r2SCAN run on La2Ni3PdSb4 (P-4m2, No. 115) finished: unscreened plasma energy of the conduction electrons = 3.61 eV, smallest eigenvalue of the unscreened plasma frequency tensor = 2.88 eV, lowest-energy plasmon = 14.66 eV, solar absorptance at zero transmittance = 46 %, visible transmittance T_vis at a film thickness of 10 nm = 30 %, spectral width of the hyperbolic regime = 0.00 eV